Task: estimate the r2SCAN result for half-Heusler YPtBi.
Answer: volume of the unit cell (12 atoms) 301.1 Å³

Task: estimate the PET-OMAD-S (machine-learned potential) result for Sn3SiGe4 (P-43m).
Answer: volume of the unit cell 212.1 Å³ and number of formula units Z 1

Task: estimate the r2SCAN+D3 result for buetschliite (K₂Ca(CO₃)₂).
Answer: volume of the unit cell (hexagonal axes, 33 atoms) 443.8 Å³ and volume per atom 13.45 Å³

Task: estimate the PBEsol result for orthorhombic Sr₂Ru₄Si₃Ge (Amm2, #38).
Answer: volume of the unit cell 359.6 Å³ and number of formula units Z 2

Q: What does r2SCAN give for tetragonal NbPt₂ (I4/mmm, #139)?
A: The volume of the unit cell (Z = 2) is 97.41 Å³.

Task: estimate the PBE+U result for GdNdFe12P7 (P-6).
Answer: volume of the unit cell (Z = 1) 257.7 Å³

Q: What does r2SCAN give for monoclinic Rb₂GaAlSn₄ (P2₁, #4)?
A: The volume of the unit cell is 490.1 Å³, the number of atoms in the cell is 16 and the volume per atom is 30.63 Å³.

Task: estimate the PBE result for monoclinic MgZnSi₂P₄ (P2₁, #4).
Answer: volume of the unit cell 325.2 Å³, number of formula units Z 2 and volume per atom 20.33 Å³